DFT results

Compound  Space group  Functional  Result
tetragonal Sr2YFe3O8  No. 123  r2SCAN+U  cell volume V (14 atoms) 174.9 Å³; volume per atom 12.49 Å³
Mo3CrC3  Amm2  DFT (r2SCAN)  conventional cell volume 742.7 Å³; number of atoms in the cell 70
rhombohedral MgCu5  No. 155  MS2  conventional cell volume (hexagonal axes, Z = 3) 220.7 Å³
trigonal Mg2MnO3  No. 164  r2SCAN+U  volume of the unit cell 59.16 Å³; number of atoms in the cell 6